When Sr3CoRhO6 (space group C2/c) (at 300 K) is calculated with r2SCAN+U, the lattice thermal conductivity κL in the a direction is 2.0 W/m-K, the LTC along the b-axis is 1.8 W/m-K and the κL along c is 2.3 W/m-K.
We ran r²SCAN on MgZn2O3 (space group Imm2) (T = 300 K) and found that its upper cut-off frequency enclosing 50% of the integrated spectral thermal conductivity κ(ω) is 75 1/cm and its upper cut-off frequency enclosing 90% of the integrated spectral thermal conductivity κ(ω) is 172 1/cm.
We ran LAK on ordered MgSn0.5Si0.5N2 (space group I-42m) (+1% strain applied along the [001] axis) and found that its V/N is 12.2 A^3/atom.
When ordered Ba0.5Ca1.5Si5O3N6 (space group P1) is calculated with r²SCAN, the electron occupation of the 5p subshell per barium atom is 6.0, the occupied Ba 5p band centre relative to the VBM is -11.61 eV, the electron occupation of the 3p subshell per silicon atom is 1.1, the occupied Si 3p band centre relative to the VBM is -5.17 eV, the electron occupation of the 2p subshell per oxygen atom is 5.3 and the occupied O 2p band centre relative to the VBM is -3.59 eV.
When Zr2FePdBi2 (space group I-42d) is calculated with r²SCAN, the mean Zr on-site force constant is 152 N/m, the mean Fe on-site force constant is 150 N/m, the mean Pd on-site force constant is 149 N/m and the mean Bi on-site force constant is 169 N/m.
When H at an interstitial site in Sr2NbN3 (space group C2/c) (growth conditions giving the lowest defect formation energy) is calculated with r2SCAN with HSE06 band edges, the formation energy with the Fermi level at midgap is 0.53 eV.
When CoNiAgIr (space group Pmm2) is calculated with r²SCAN (remark: doubtful), the min. optical phonon freq. at Γ (imag. as negative) is 82.03 1/cm.
When AgCuAl2S4 (space group I-42m) (at 300 K) is calculated with r²SCAN, the κL is 3.4 W/m-K, the phonon thermal conductivity of the isotopically pure crystal is 3.5 W/m-K, the lattice thermal conductivity at a crystallite size of 100 nm is 2.4 W/m-K, the phononic thermal diffusivity is 1.9 mm²/s, the CV is 1.84 MJ/(m³ K) and the Cv-weighted anharmonic phonon linewidth as % of frequency is 3.3.
We ran r2SCAN with spin–orbit coupling on DySe2 (space group P4/nmm) (remark: The undoped crystal's own electrons and holes change the coefficient by 10 μV/K or more up to 10²⁰ per cm³ at 300 K, up to 10²¹ at 600 K and up to 10²¹ at 900 K, and the second set's often at heavier doping and lower temperature too. Those values hang on the overlap, and on giving electrons and holes the same relaxation time. r2SCAN can close a real gap) and found that its undoped Seebeck coefficient at 300 K in the density-of-states scattering model is 1 μV/K, its undoped Seebeck coefficient at 600 K in the density-of-states scattering model is 4 μV/K and its undoped Seebeck coefficient at 900 K in the density-of-states scattering model is 7 μV/K.
When AgAsS (space group Pnma) is calculated with r2SCAN with spin–orbit coupling (remark: The undoped crystal's own electrons and holes change the coefficient by 10 μV/K or more up to 10¹⁸ per cm³ at 300 K, up to 10¹⁹ at 600 K and up to 10²⁰ at 900 K, and the second set's often at heavier doping and lower temperature too. Those values, of which some even have their sign reversed, hang on the gap, and on giving electrons and holes the same relaxation time. r2SCAN usually makes a gap too narrow. HSE06 gives these bands a gap of 0.60 eV), the intrinsic Seebeck coefficient along the c axis at 600 K is 80 μV/K and the intrinsic Seebeck coefficient along the c axis at 900 K is 135 μV/K.
When Sr2PtZn3Ge4 (space group P-4m2) is calculated with r²SCAN, the intensity reflection coefficient at 450 nm is 52 %, the intensity reflection coefficient at 550 nm is 43 %, the intensity reflection coefficient at 633 nm is 49 % and the intensity reflection coefficient at 650 nm is 51 %.
When Cr2VS4 (space group Pbam) is calculated with r²SCAN, the zz component of the Cr electric-field-gradient tensor in its principal axis system is -2.99 ×10²¹ V/m², the electric field gradient asymmetry η at the chromium nucleus is 0.51, the abs(CQ) for Cr is 10.9 MHz, the highest-frequency Cr NQR line is 5.66 MHz, the zz component of the V electric-field-gradient tensor in its principal axis system is -2.16 ×10²¹ V/m² and the electric field gradient asymmetry η at the vanadium nucleus is 0.60.
When Sr3SiO5(101) (P4/ncc)/Cs2O(0001) (R-3m) is calculated with r2SCAN+rVV10, the separation work is 0.697 J/m^2, the shortest nearest-neighbour distance across the interface is 2.41 Å and the interfacial dipole energy is 2.76 eV.
When a H-for-O substitution in cubic Sc2O3 is calculated with r2SCAN with HSE06 band edges, the emission linewidth at 300 K for hole capture by the 0 charge state is 0.56 eV.
We ran SG4 on a Zn-for-Mg substitution in MgPb2SnS4 (space group P-1) (on 1 of 4 sublattice sites) and found that its substitution energy is 1.85 eV.
We ran r²SCAN on TiPt8/CdTe(110) and found that its areal energy density of the interface is 0.66 J/m^2.